First-principles data

* barium nickel zinc germanide (Ba₂NiZn₃Ge₄) (P4̄m2, No. 115): r2SCAN avg. Bader vol. (Ba) 25.0 Å3, avg. Bader vol. (Ni) 16.5 Å3, avg. Bader vol. (Zn) 16.6 Å3, avg. Bader vol. (Ge) 23.2 Å3
* lithium thallium selenide (LiTlSe₂) (I4̄2d, No. 122): r²SCAN+rVV10 mh (∥ ab) 0.88 m₀, c-axis hole mass mh,c 0.91 m₀
* Ba₂YC₂O₆F₃ (Pbcn, No. 60), K(Ba), in the growth that favours it most: r²SCAN with HSE06 band edges (remark: further charges may be stable) formation energy (charge 0, Fermi level at VBM) 0.97 eV, formation energy (charge -1, Fermi level at VBM) 2.59 eV
* CrCuTe4 (P2/m), on the lattice of CrAuTe4: PET-OMat-S (machine-learned potential) minimum optical phonon frequency ω_min at the Γ point (imaginary modes negative) 43.40 cm-1
* CoSr₂Si₂O₇ (P4̄2₁m, No. 113), (110) surface plane, terminated by half a plane of Co, with 2 O beneath: r²SCAN+U surface energy σ 1.24 J m⁻²
* W₄TaSiB₂ (I4/mcm, No. 140): r2SCAN modulus of elasticity in shear 172 GPa, Young's modulus (Y) 435 GPa
* C₃₀H₂₆Cu₃N₄O₁₀ (P1̄, No. 2), (111̄) surface plane, terminated by H (out of C₂H₂), with COH₃ (out of C₂O₃H₄), H, CO₂H (out of C₂O₃H₄), 2 C, O, CuH, H, C₂H (out of C₂H₂) and C₃NH beneath: r²SCAN+rVV10 surface energy σ 0.19 J m⁻²
* BaCa₂P₂O₈ (R3̄, No. 148): r2SCAN nearest-neighbour P–O distance 1.54 Å, nearest-neighbour Ca–O distance 2.37 Å, nearest-neighbour Ba–O distance 2.69 Å